Simulation summary

NiSi(101)/Si(111) contact with Ga dopant atoms on interfacial Si sites, 1.95×10¹⁴/cm² by DFT-r2SCAN (remark: an idealized interface; this method failed its lab check) → electron Schottky barrier height 0.50 eV, p-type SBH 0.28 eV
monoclinic ordered GaSe₀.₅S₀.₅ (Cm), 2D sheet, 1 layer thick by vdW-DF-cx (remark: doubtful) → surface EA 3.5 eV
orthorhombic Al₅Rh₆Ti (Cmmm) by DFT-r2SCAN → bare plasma frequency ωpl 3.52 eV, √⟨v_F²⟩ 4.09 ×10⁵ m/s, ρλ 17.9 ×10⁻¹⁶ Ω m², plasma frequency along the direction where it is lowest 3.30 eV, largest intraband plasma frequency 3.63 eV, ρλ product along the best axis 16.2 ×10⁻¹⁶ Ω m²
Mg2GeSiP4 (I-4) by PET-OMat-S (machine-learned potential) → frequency of the lowest Γ-point optical mode (negative values denote imaginary frequencies) 113.9 1/cm
monoclinic Cu₆FeZn₃ (P2₁/m) by DFT-r2SCAN → formation energy 0.0 eV atom⁻¹
tetragonal BaSi₂Zn₆ (P4/mmm) by DFT-r2SCAN → shortest Zn–Si bond length 2.49 Å, nearest-neighbour Zn–Zn distance 2.70 Å, shortest Ba–Si bond length 3.34 Å
cubic AlRh₂Ti (Fm-3m) by DFT-r2SCAN → volume-normalised absorption cross-section of a small spherical particle in water over 400–700 nm 7.5 μm²/μm³, volume-normalised absorption cross-section of a small spherical particle in water over 700–1350 nm 6.2 μm²/μm³
monoclinic AlInSe₄Tl₂ (C2) by r2SCAN+rVV10 shifted to the HSE06 gap → calculated blueshift of the absorption onset from the bandgap 0.33 eV, direct absorption edge (α = 10 μm⁻¹) 2.86 eV, direct optical absorption coefficient α at λ = 589 nm 0.00 per μm, ideal solar cell efficiency for a 0.5 μm thick absorber with direct absorption only 7.2 %
BiSbSnTe₄, neutral Sn-on-Sb antisite in a sheet, calculated in a cell of 28 atoms by HISS (remark: doubtful) → ionisation energy 5.3 eV
trigonal AgCu₂Pd₃ (P-3m1) by EAM (force field) → VRH shear modulus G 41.42 GPa, polycrystalline Young's modulus (Hill) 114.1 GPa, C11 230.8 GPa, C12 130.9 GPa, C13 109.2 GPa, C33 234.8 GPa
SiBr4 (I-43m) by rev-vdW-DF2 → median photon energy of the optical transitions 8.027 eV
monoclinic B₅NaO₉Pb (P2₁/c) by r2SCAN shifted to the HSE06 gap + spin-orbit coupling → direct absorption edge (α = 1 μm⁻¹) 5.54 eV, calculated blueshift of the absorption onset from the bandgap 0.03 eV, direct absorption edge (α = 10 μm⁻¹) 5.66 eV, direct optical absorption coefficient α at λ = 589 nm 0.00 per μm, ideal solar cell efficiency for a 0.5 μm thick absorber with direct absorption only 0.0 %
Ca2RhPdSn4 (Amm2) by DFT-r2SCAN → volume-normalised absorption cross-section of a small spherical particle in water over 400–700 nm 17 μm²/μm³, volume-normalised absorption cross-section of a small spherical particle in water over 700–1350 nm 7.8 μm²/μm³
Fm-3m Ir2P(100) on P21/m HfS3(001) by r2SCAN+rVV10 with HSE06 band edges (remark: this method failed a lab check: a barrier's change between two metals on one substrate) → electron Schottky barrier 0.51 eV, hole Schottky barrier 1.43 eV
monoclinic Cs₃GaSe₃ (P2₁/c) by G0W0@r2SCAN (with r2SCAN's spin-orbit coupling added) → calculated G0W0+SOC direct band gap 4.05 eV, calculated energy difference between the lowest direct and fundamental quasiparticle gaps (G₀W₀ including spin–orbit coupling) 0.09 eV
Al2IrO6 (P42/mnm) by DFT-r2SCAN → E_coh (SOC) 5.55 eV atom⁻¹
orthorhombic LaO₄ScSr (Cmc2₁), conduction electrons by r2SCAN + spin-orbit coupling → S at carrier concentration 1e+18 cm⁻³ and T = 900 K -688 uV/K, S at carrier concentration 1e+19 cm⁻³ and T = 900 K -490 uV/K, S at carrier concentration 1e+20 cm⁻³ and T = 900 K -295 uV/K, S at carrier concentration 1e+21 cm⁻³ and T = 900 K -126 uV/K
trigonal Au₂MgYZn₂ (P-3m1) by LAK → electronic density of states near the Fermi level (within about 0.4 eV) 0.424 states/eV per atom
triclinic Ba₂CrN₃ (P-1), at 300 kelvin by DFT-r2SCAN → size of cubic forces relative to harmonic forces in per cent for classical thermal motion 15, percentage contribution of four-phonon processes to the scattering of heat-carrying phonons 7, percentage of lattice thermal conductivity from wave-like tunnelling 5
tetragonal AlFe₂Ir₂Ti₂Zn (P-4m2) by DFT-r2SCAN → total magnetic moment per atom 0.2 μB/atom
cubic PtSnZr (F-43m) by DFT-HSE06 → calculated lowest direct bandgap 2.15 eV, calculated Eg^SOC 1.18 eV
tetragonal As₄Ba₄Zr (P4₂/nmc), at 300 kelvin by r2SCAN+rVV10 → lattice thermal conductivity κL of an individual 100 nm crystallite along the a axis 0.97 W/mK, b-axis lattice thermal conductivity of a single 100 nm grain 0.97 W/mK, c-axis κph within one 100 nm crystallite 0.87 W/mK
orthorhombic AgIn₂MgSr (Imm2) by DFT-r2SCAN → elastic tensor component C11 56.4 GPa, elastic tensor component C12 33.1 GPa, elastic tensor component C13 45.0 GPa, elastic tensor component C22 67.7 GPa, elastic tensor component C23 36.5 GPa, elastic tensor component C33 68.0 GPa
Ho(10-10)/MgGeN₂(010) by r2SCAN+rVV10 → closest atomic contact across the interface 2.21 Å, potential step due to the interface dipole -0.01 eV
monoclinic B₃Cd₄O₁₀Y (Cm), using the r²SCAN-relaxed structure by DFT-HSE06 → calculated bandgap energy 3.7 eV
trigonal AlSe₃Si (P-31m), F atom occupying a Se lattice site by r2SCAN+rVV10 with HSE06 band edges (remark: further charges may be stable) → luminescence band width at 300 K for capture of a hole by the defect with charge -1 0.41 eV
trigonal EuGaO₆Te (P-31c) by DFT-r2SCAN → size of the spin moment per europium atom with spin-orbit interaction included 5.95 μB, net μ_spin (SOC) 5.98 μB per formula unit
triclinic C₁₂H₃₀N₈O₆Pt (P-1) by DFT-HSE06 → calculated lowest direct bandgap 3.73 eV, calculated Eg^SOC 3.54 eV, calculated smallest same-k valence-to-conduction gap with SOC 3.65 eV
tetragonal Ge₄LaSr (I-4m2) by DFT-r2SCAN → elastic tensor component C11 94.5 GPa, elastic tensor component C12 34.7 GPa, elastic tensor component C13 42.6 GPa, elastic tensor component C33 108 GPa, elastic tensor component C44 30.5 GPa, elastic tensor component C66 22.9 GPa
rocksalt thulium phosphide by DFT-HSE06 → intrinsic carrier conc. (T = 300 K) 2.4e+20 per cm³, intrinsic carrier conc. (T = 600 K) 2.5e+20 per cm³, intrinsic carrier conc. (T = 900 K) 2.8e+20 per cm³
monoclinic IrSeSn (P2₁/c), at 300 kelvin by DFT-r2SCAN → lattice thermal conductivity κL of an individual 100 nm crystallite along the a axis 6.5 W/mK, b-axis lattice thermal conductivity of a single 100 nm grain 6.7 W/mK, c-axis κph within one 100 nm crystallite 6.3 W/mK
TmCd3 (Cmcm) by DFT-r2SCAN (remark: metallic, and in good metals electrons carry most of the heat) → bulk/shear modulus ratio 2.15, P-wave velocity VP 3.39 km s⁻¹, transverse elastic wave velocity vt 1.82 km s⁻¹, mean acoustic wave velocity 2.03 km s⁻¹, θ_Debye 213 K, minimal lattice thermal conductivity (k_min) 0.49 W/mK